TaVCo2Ge2 in Pm, no. 6 by DFT (r2SCAN) => magnetic moment per formula unit 0.00 μB
Zr8Rh4PdCu3Sn8 in P-4, no. 81 by DFT (r2SCAN) => magnetic moment per formula unit 0.00 μB
PtTe in R3m, no. 160 by r²SCAN+rVV10 => magnetic moment per formula unit 0.00 μB
rubidium tetrachloroaurate (RbAuCl4) in C2/c, no. 15 by DFT (r2SCAN) => magnetic moment per formula unit 0.00 μB
CsLu3O5 in Pmmm, no. 47 by r²SCAN+rVV10 => magnetic moment per formula unit 0.00 μB
Mn13CoIr2 in P4/mmm, no. 123 by vdW-DF2 (remark: doubtful; another spin order may be lower) => magnetic moment per formula unit 2.97 μB
CrV3O8 in Cm, no. 8 by r²SCAN+U => magnetic moment per formula unit 5.00 μB
silicon tetraiodide (SiI4) in Pa-3, no. 205 by DFT (r2SCAN) => magnetic moment per formula unit 0.00 μB
Fe2Ni in P-3m1, no. 164 by DFT-LDA => magnetic moment per formula unit 5.75 μB
HfMoS4 in P-4m2 by DFT (PBE) (remark: another spin order may be lower) => magnetic moment per formula unit 1.96 μB
CdGa4P4S in R3m, no. 160 by r²SCAN+rVV10 => magnetic moment per formula unit 0.00 μB
Ti4F15 in P21, no. 4 by r²SCAN+U+rVV10 (remark: the magnetic order is undecided) => magnetic moment per formula unit 1.00 μB
TiVO4 in P-421m, no. 113 by PBE+U (remark: other calculations of this phase find no net moment) => magnetic moment per formula unit 1.00 μB
Cs2AlHF4 in Pnma, no. 62 by DFT (r2SCAN) => magnetic moment per formula unit 0.00 μB
BaZn2O3 in Immm, no. 71 by r²SCAN+rVV10 => magnetic moment per formula unit 0.00 μB
AgAu4I5 in C2 by DFT (r2SCAN) => magnetic moment per formula unit 0.00 μB